DFT results

## tetragonal Co2PdPt5 (I4/mmm)
r²SCAN results
lowest optical phonon at the zone centre (negative if imaginary): 64.03 cm⁻¹

## tetragonal Ir2Al3 (I4/mmm)
GGA-PBEsol results
lowest optical phonon at the zone centre (negative if imaginary): 112.6 cm⁻¹

## alpha-PbO2-type germanium oxide (Pbcn), applied [001]–[010] shear of +3.6%
rigid-ion Morse (force field) results
lowest optical phonon at the zone centre (negative if imaginary): 178.1 cm⁻¹

## rhombohedral CaCoNi3O8 (R-3m)
GGA-PBEsol results
lowest optical phonon at the zone centre (negative if imaginary): 131.9 cm⁻¹

## rhombohedral Sc2Ga2AlN5 (R3m)
MACE-MPA-0 (machine-learned potential) results
lowest optical phonon at the zone centre (negative if imaginary): 79.21 cm⁻¹

## orthorhombic Ba4SrPbN2Bi2 (Cmmm)
SOGGA results
lowest optical phonon at the zone centre (negative if imaginary): -152.6 cm⁻¹

## trigonal TaWSe3Te (P3m1), biaxially strained by -1.5% in the (0001) plane
r2SCAN+rVV10 results
lowest optical phonon at the zone centre (negative if imaginary): 20.26 cm⁻¹

## rhombohedral Ti2Ge5C7 (R3m)
r²SCAN results
lowest optical phonon at the zone centre (negative if imaginary): 56.73 cm⁻¹

## rhombohedral arsenic(III) telluride, uniaxial strain ∥ [0001]: -3%
r2SCAN+D3(BJ) results
lowest optical phonon at the zone centre (negative if imaginary): -38.72 cm⁻¹

## monoclinic CdGeAsSb (Cc)
r²SCAN results
lowest optical phonon at the zone centre (negative if imaginary): 40.67 cm⁻¹

## AuIn2 (Fm-3m), -1.6% uniaxial strain along [111]
AM05 results
lowest optical phonon at the zone centre (negative if imaginary): 120.9 cm⁻¹

## monoclinic LaAuSe2 (C2/m), biaxially strained by -2% in the (001) plane
GGA-PBEsol results
lowest optical phonon at the zone centre (negative if imaginary): 21.12 cm⁻¹

## tetragonal CaLa2Cd3 (P4/mmm)
HSE results
lowest optical phonon at the zone centre (negative if imaginary): 57.42 cm⁻¹

## tetragonal Sn2GeSi5 (P-42m)
r²SCAN results
lowest optical phonon at the zone centre (negative if imaginary): 78.03 cm⁻¹

## tetragonal platinous sulfide, biaxially strained by -0.75% in the (001) plane
GGA-PBEsol results
lowest optical phonon at the zone centre (negative if imaginary): 107.5 cm⁻¹

## orthorhombic Na3H2F (Immm)
GGA-PBEsol results
lowest optical phonon at the zone centre (negative if imaginary): 144.7 cm⁻¹
mean electronic relative permittivity: 2.672
long-wavelength refractive index (mean over directions): 1.635

## Ga5NAs4 (I-4)
r²SCAN results
lowest optical phonon at the zone centre (negative if imaginary): 97.67 cm⁻¹

## orthorhombic Cs3TaS2Se2 (Fmm2), biaxially strained by -2% in the (001) plane
HSE results
lowest optical phonon at the zone centre (negative if imaginary): 29.70 cm⁻¹

## trigonal Zr2Ru (P-3m1)
HSE12 results
lowest optical phonon at the zone centre (negative if imaginary): 82.04 cm⁻¹

## CsSnFBr2 (P21/m), at 6 GPa
HSE results
remark: doubtful: two programs disagree under PBEsol
lowest optical phonon at the zone centre (negative if imaginary): 47.76 cm⁻¹

## rhombohedral InGa6P7 (R3m), at 4 GPa
r²SCAN results
lowest optical phonon at the zone centre (negative if imaginary): 41.04 cm⁻¹
mean electronic relative permittivity: 9.250
long-wavelength refractive index (mean over directions): 3.041

## chalcostibite copper antimony disulphide (Pnma), biaxially strained by -2.4% in the (001) plane
GGA-PBEsol results
lowest optical phonon at the zone centre (negative if imaginary): 29.61 cm⁻¹

## tetragonal UCuC2 (P4/nmm)
MACE-MPA-0 (machine-learned potential) results
lowest optical phonon at the zone centre (negative if imaginary): 83.48 cm⁻¹

## chalcopyrite AgGaS2 (I-42d), +2.4% uniaxial strain along [110], other dimensions held
GGA-PBEsol results
lowest optical phonon at the zone centre (negative if imaginary): 36.74 cm⁻¹